LiIrAl$_{2}$(111) slab [Fm$\bar{3}$m]
functional: RPBE
adsorption energy of CO calculated with the RPBE functional: -0.953 eV

δ-Sb$_{2}$Te(0001) slab
functional: RPBE
adsorption energy of CO calculated with the RPBE functional: 0.00 eV
adsorption energy of COOH calculated with the RPBE functional: 0.82 eV
DFT-RPBE adsorption energy of CO relative to that of COOH: -0.81 eV

TiAuGa$_{2}$(111) slab [P4/mmm], slab: large
functional: RPBE
adsorption energy of CO calculated with the RPBE functional: -1.231 eV

orthorhombic PtSi [Pnma], (101) surface
functional: RPBE
adsorption energy of CO calculated with the RPBE functional: -1.20 eV